DFT results

Compound	Symmetry	Theory	Result
C₈H₅N₅	No. 2	r2SCAN+rVV10	number of 2p electrons per carbon atom in filled states 2.5; occupied C 2p band centre relative to the VBM -4.88 eV; number of 1s electrons per hydrogen atom in filled states 0.7; occupied H 1s band centre relative to the VBM -5.31 eV; number of 2p electrons per nitrogen atom in filled states 3.4; occupied N 2p band centre relative to the VBM -3.15 eV
film of LaSn₃ (110) on WS₂ (0001)	-	r2SCAN+rVV10	shortest nearest-neighbor distance across the interface 3.10 Å; interface dipole (ID) -1.03 eV
HfCoRu₂B (hafnium cobalt ruthenium boride)	No. 123	r2SCAN meta-GGA	modulus of rigidity 134 GPa; Young modulus 338 GPa; ν 0.26; D_calc 11.5 g/cc; K 232 GPa; universal anisotropy factor A_U 0.32
Sc₆PtGe₂Se₃	No. 12	r2SCAN meta-GGA	unscreened plasma frequency 2.18 eV; RMS Fermi velocity 2.93 ×10⁵ m/s; product of electrical resistivity ρ and carrier mean free path λ 33.9 ×10⁻¹⁶ Ω m²; ħω_p,min 1.82 eV; maximum plasma frequency 2.49 eV; electrical resistivity times electron mean free path (ρ·λ) for transport along the best axis 27.2 ×10⁻¹⁶ Ω m²